DFT results

| Crystal | Space group | Theory | Energy offset between the first and second valence bands [eV] |
|---|---|---|---|
| CsAgBi2O4 | C2/m | r2SCAN+rVV10 | 0.57 |